CaPtIrO6 [P-31c, No. 163] by r²SCAN => average on-site harmonic force constant for calcium 99 N/m, average on-site harmonic force constant for platinum 662 N/m, average on-site harmonic force constant for iridium 713 N/m, average on-site harmonic force constant for oxygen 231 N/m
wurtzite BAs [P63mc, No. 186] by r²SCAN => average on-site harmonic force constant for boron 267 N/m, average on-site harmonic force constant for arsenic 320 N/m
BiNbO4 [C2/c, No. 15] by r²SCAN => average on-site harmonic force constant for bismuth 143 N/m, average on-site harmonic force constant for niobium 533 N/m, average on-site harmonic force constant for oxygen 183 N/m
BiPtAlO6 [P-31c, No. 163] by r²SCAN => average on-site harmonic force constant for bismuth 305 N/m, average on-site harmonic force constant for platinum 728 N/m, average on-site harmonic force constant for aluminum 279 N/m, average on-site harmonic force constant for oxygen 230 N/m
Sc4SbN3 [P63/mmc, No. 194] by r²SCAN => average on-site harmonic force constant for scandium 200 N/m, average on-site harmonic force constant for antimony 113 N/m, average on-site harmonic force constant for nitrogen 176 N/m
LiTbSe2 [R-3m, No. 166] by r²SCAN => average on-site harmonic force constant for lithium 13 N/m, average on-site harmonic force constant for terbium 125 N/m, average on-site harmonic force constant for selenium 90 N/m
Bi3InO6 [R-3, No. 148] by r²SCAN => average on-site harmonic force constant for bismuth 202 N/m, average on-site harmonic force constant for indium 250 N/m, average on-site harmonic force constant for oxygen 129 N/m
epsilon-Lu2S3 by r²SCAN => average on-site harmonic force constant for lutetium 138 N/m, average on-site harmonic force constant for sulfur 115 N/m
HfTi3N4 [Cmmm, No. 65] by r²SCAN => average on-site harmonic force constant for hafnium 306 N/m, average on-site harmonic force constant for titanium 170 N/m, average on-site harmonic force constant for nitrogen 229 N/m
type-IV clathrate Si [P6/mmm] by r²SCAN => average on-site harmonic force constant for silicon 206 N/m
Ho2Cu2In [P4/mbm, No. 127] by r²SCAN => average on-site harmonic force constant for holmium 92 N/m, average on-site harmonic force constant for copper 71 N/m, average on-site harmonic force constant for indium 65 N/m
half-Heusler TiPdSn [F-43m, No. 216] by r²SCAN => average on-site harmonic force constant for titanium 132 N/m, average on-site harmonic force constant for palladium 169 N/m, average on-site harmonic force constant for tin 163 N/m
Co2(TeO3)Cl2 [P21/m, No. 11] by r²SCAN+U+rVV10 => average on-site harmonic force constant for cobalt 155 N/m, average on-site harmonic force constant for tellurium 436 N/m, average on-site harmonic force constant for chlorine 71 N/m, average on-site harmonic force constant for oxygen 218 N/m
KNaGdNbO5 [P4/nmm, No. 129] by r²SCAN => average on-site harmonic force constant for potassium 33 N/m, average on-site harmonic force constant for sodium 84 N/m, average on-site harmonic force constant for gadolinium 179 N/m, average on-site harmonic force constant for niobium 642 N/m, average on-site harmonic force constant for oxygen 195 N/m
Sr(OH)2·H2O [Pmc21, No. 26] by r²SCAN+rVV10 => average on-site harmonic force constant for strontium 126 N/m, average on-site harmonic force constant for oxygen 385 N/m, average on-site harmonic force constant for hydrogen 252 N/m
Al2CTe [I-42d, No. 122] by r²SCAN => average on-site harmonic force constant for aluminum 182 N/m, average on-site harmonic force constant for carbon 259 N/m, average on-site harmonic force constant for tellurium 137 N/m
ReO3F [P2/c, No. 13] by r²SCAN+rVV10 => average on-site harmonic force constant for rhenium 1059 N/m, average on-site harmonic force constant for oxygen 343 N/m, average on-site harmonic force constant for fluorine 139 N/m
ZnBeTe2 [Cm] by r²SCAN+rVV10 => average on-site harmonic force constant for zinc 97 N/m, average on-site harmonic force constant for beryllium 97 N/m, average on-site harmonic force constant for tellurium 136 N/m
Ca2B2O5 [P212121, No. 19] by r²SCAN => average on-site harmonic force constant for calcium 141 N/m, average on-site harmonic force constant for boron 632 N/m, average on-site harmonic force constant for oxygen 341 N/m
CuGaCr4S8 [F-43m] by r²SCAN => average on-site harmonic force constant for copper 71 N/m, average on-site harmonic force constant for gallium 167 N/m, average on-site harmonic force constant for chromium 197 N/m, average on-site harmonic force constant for sulfur 162 N/m
BaHCl [P4/nmm] by r²SCAN => average on-site harmonic force constant for barium 80 N/m, average on-site harmonic force constant for hydrogen 38 N/m, average on-site harmonic force constant for chlorine 40 N/m
Zn3InGaO6 [R3m, No. 160] by r²SCAN => average on-site harmonic force constant for zinc 170 N/m, average on-site harmonic force constant for indium 268 N/m, average on-site harmonic force constant for gallium 319 N/m, average on-site harmonic force constant for oxygen 208 N/m
Ga2Se5 [I4/m, No. 87] by r²SCAN+rVV10 => average on-site harmonic force constant for gallium 153 N/m, average on-site harmonic force constant for selenium 113 N/m
RuSbO4 [P21/c, No. 14] by r²SCAN => average on-site harmonic force constant for ruthenium 476 N/m, average on-site harmonic force constant for antimony 497 N/m, average on-site harmonic force constant for oxygen 244 N/m